Computed values

compound, symmetry, system, functional, remark, result
SrCa2Sb2, "P-3m1, no. 164", -, r2SCAN+rVV10 shifted to the HSE06 gap, -, RI (long-wavelength limit) 2.70; ε_∞ 7.31; real part of the complex refractive index at 589 nm 3.25; optical anisotropy Δn in the long-wavelength limit 0.057; 589 nm birefringence 0.110; direct optical absorption onset E_onset at 1 μm⁻¹ 2.42 eV
NaNpSn2Cl8, "P-1, no. 2", -, DFT-HSE06, -, theoretical band gap E_g 3.21 eV
K2N3, "Fdd2, no. 43", -, r2SCAN+rVV10, -, Bader volume averaged over K sites 52.4 Å3; Bader volume averaged over N sites 18.9 Å3
Cu2HgIn2S5, Cm, "F on S's site, site 2a at 0.29 0 0.53", r2SCAN with HSE06 band edges, -, (+1/0) donor level above the valence band 0.74 eV; (+1/0) donor level below the conduction band 0.01 eV
Y3TaO7, "C222_1, no. 20", -, DFT-r2SCAN, -, mass-specific heat capacity at room temperature 0.389 J/(g K)
monoclinic Sr2CaWO6 (10-1) surface, -, "top layer O, then O and O, from the bulk band edges", DFT-r2SCAN, -, surface electron affinity 2.78 eV
AlSnSbO6, "P-31c, no. 163", calculated at 600 K, DFT-r2SCAN, -, a-axis lattice thermal conductivity of a single 100 nm grain 6.8 W/m·K; κ_L along b in a single 100 nm grain 6.8 W/m·K; intragranular κ_lat along the c axis (grain size 100 nm) 7.8 W/m·K
Bi3SbO7, P-1, "Cr on Sb's site, site 1a at 0 0 0, in the growth that favours it most", r2SCAN with HSE06 band edges, -, defect formation energy at mid-gap 0.80 eV
BiSbTe3, "Pnma, no. 62", "wavelength: 980, thickness: 1500, diameter: 30, bias: 3, gap: HSE06, bands: hse06, shift: 0.25", AMSET (on HSE06's bands), with an input set by hand, photodiode electron mobility μ_n 311.6 cm²/(V s); photodiode hole mobility μ_h 61.4 cm²/(V s)
Y2Pt4AgGa3, P-4m2, -, DFT-r2SCAN, -, spectral reflectance R(λ) at 450 nm 40 %; spectral reflectance R(λ) at 550 nm 52 %; spectral reflectance R(λ) at 633 nm 59 %; spectral reflectance R(λ) at 650 nm 59 %
Pb3HgTi4O12, "I4mm, no. 107", -, DFT-r2SCAN, -, modulus of rigidity (G) 45 GPa; Young's modulus 113 GPa
YCoSn, Pnma, -, DFT-r2SCAN, -, μ_0M 0.00 T; abs(P(E_F)) 0.00 %; ferromagnetic stabilization energy relative to the lowest competing magnetic order -55 meV per magnetic atom